At the hybrid DFT (HSE06) level, FeGa2Se4 (P-42m) (remark: not the ground state) shows a magnetic moment per formula unit of 4.00 μB. According to WC, PdPtFe₅Mn (Amm2, no. 38) (remark: another spin order may be lower) has a total spin moment of 17.27 μB/formula unit. At the r2SCAN+U level, WMn₃O₆ (R3̄, no. 148) (remark: the magnetic order is undecided) shows a magnetic moment of 5.0 μB/formula unit. At the r2SCAN+U+rVV10 level, VLiCs₂Cl₆ (P3̄m1, no. 164) shows a total magnetic moment per formula unit of 0.00 μB. At the DFT (r2SCAN) level, In₆Ni₆La (Immm, no. 71) shows a magnetic moment of 0.00 μB/formula unit. According to r2SCAN+U, MnCs₂F₅ (P4/mmm, no. 123) has a magnetic moment per formula unit of 0.00 μB. At the r2SCAN+U level, VCoMg₃₀O₃₂ (P4/mmm, no. 123) shows a magnetic moment of 0.00 μB/formula unit. According to DFT (r2SCAN), Pa2IrAl3 (P63/mmc) has a total magnetic moment per formula unit of 0.00 μB. According to AM05, MnNa₂Ge₂Se₆ (I4/mcm, no. 140) (remark: in its own antiferromagnetic order) has a total magnetic moment of 0.00 μB/formula unit. According to DFT (r2SCAN), Al₃PtNi₂ (P4/mmm, no. 123) has a net magnetic moment of 0.00 μB per formula unit. According to DFT (PBEsol), Pt₇Fe₂ (P3̄1m, no. 162) has a total magnetic moment of 8.24 μB/formula unit. According to r2SCAN+U, FeCd₁₅Cu₃₂O₆₄ (I4̄, no. 82) (remark: the magnetic order is undecided) has a M_tot per f.u. of 4.42 Bohr magnetons. At the DFT (r2SCAN) level, OsRuMn₆ (R3̄m, no. 166) shows a net magnetic moment of 8.20 μB per formula unit. According to DFT (r2SCAN), MoB₂O₆ (P222₁, no. 17) has a total magnetic moment per formula unit of 0.00 μB. At the DFT-LDA level, Ni₅Pt₃CoFe₃ (Pmm2, no. 25) (remark: another spin order may be lower) shows a total magnetic moment of 14.74 μB per formula unit. At the DFT (r2SCAN) level, Zr2Zn2Sn (P63/mmc) shows a net magnetic moment of 0.00 μB per formula unit. At the DFT (PBEsol) level, MnHgSi (F4̄3m, no. 216) (remark: not the ground state) shows a total magnetic moment per formula unit of 4.38 μB. At the DFT (r2SCAN) level, InZn₂AgS₄ (I4̄2m, no. 121) shows a net moment of 0.00 μB/formula unit. At the DFT (r2SCAN) level, ZrCu₄O₄ (P1, no. 1) shows a M_tot per f.u. of 0.00 Bohr magnetons. At the DFT (r2SCAN) level, RbVO₄H₂ (Fdd2, no. 43) shows a magnetic moment of 0.00 μB per formula unit. According to DFT (r2SCAN), Cu₂La₂O₅ (Ima2, no. 46) has a total spin moment per formula unit of 0.00 μB. At the DFT (PBE) level, AlGa₂Fe₉ (I4/mmm, no. 139) (remark: another spin order may be lower) shows a total spin moment per formula unit of 19.01 μB. At the MS-PBEl level, B1 neptunium antimonide shows a magnetic moment of 3.94 μB per formula unit. At the DFT (r2SCAN) level, NbO₅As (P2₁2₁2₁, no. 19) shows a net moment per formula unit of 0.00 μB.